Computed values

crystal & space group & case & functional & result \\
\hline
Cr1 Fe11 Y1 & Imm2, orthorhombic & - & r²SCAN + spin-orbit coupling & orbital moment μ$_{L}$ of Cr for spins parallel to the a axis -0.023 μB \\
Al1 Cu2 Pt1 & P4/mmm, tetragonal & - & LDA & lowest optical-branch frequency at the BZ center (negative for an imaginary mode) 126.3 cm^-1 \\
YCu2BiO2Se2 & Cmm2 & P4mm order & SevenNet-0 (machine-learned potential) & average volume per atom 17 A^3/atom \\
Al1 Ga1 Ir1 Rh1 & F-43m, cubic & - & r2SCAN & density of states at the Fermi level with spin-orbit coupling 0.35 per eV per atom \\